First-principles data

| formula | symmetry | functional | result |
|---|---|---|---|
| Sc5Y3N8 | No. 99 | r²SCAN+D3(BJ)-ATM | conventional cell volume 201.8 Å³; number of formula units Z 1 |
| Sb2O2Te | No. 139 | DFT-HSE06 | unit cell volume 183.7 Å³; number of formula units Z 2 |
| CaFe2O4-type calcium gallate | - | DFT-HSE06 | unit-cell volume 287.3 Å³; number of atoms in the cell 28 |
| Ru2Rh2Co | Immm | PET-OMat-S (machine-learned potential) | unit cell volume 132.9 Å³; number of formula units Z 2; volume per atom 13.29 Å³ |
| CV2 | No. 164 | DFT-PBEsol | unit cell volume (3 atoms) 31.96 Å³; volume per atom 10.65 Å³ |
| Rb2KAg3P2 | No. 166 | r²SCAN+rVV10 | unit-cell volume (hexagonal axes) 659.8 Å³; number of formula units Z 3 |
| Ho-124 (Ba2HoCu4O8) | - | DFT-r2SCAN | volume of the unit cell 401.1 Å³; number of formula units Z 2 |
| Ir3Co7 | No. 156 | DFT-r2SCAN | volume of the unit cell (10 atoms) 121.4 Å³; volume per atom 12.14 Å³ |
| silica | No. 72 | DFT-r2SCAN | unit-cell volume (36 atoms) 465.8 Å³ |
| SrZrPd4Si4 | No. 99 | DFT-PBE | unit-cell volume (10 atoms) 175.2 Å³ |
| Ti6OsTe2 | No. 189 | r²SCAN+rVV10 | unit cell volume 160.1 Å³; number of atoms in the cell 9 |
| luzonite Cu3AsS4 | - | DFT-PBEsol | unit-cell volume 284.4 Å³; number of atoms in the cell 16; volume per atom 17.78 Å³ |
| Pd4CuNiIn6 | No. 139 | HSEsol | unit cell volume (Z = 2) 394.0 Å³ |
| Ca2Pd | No. 189 | DFT-PBEsol | volume of the conventional unit cell (9 atoms) 233.3 Å³ |
| CaYCu4 | Immm | DFT-r2SCAN | cell volume V 225.1 Å³; number of formula units Z 2 |
| CaFe2Si2 | No. 139 | DFT-PBEsol | unit cell volume 148.4 Å³; number of atoms in the cell 10; volume per atom 14.84 Å³ |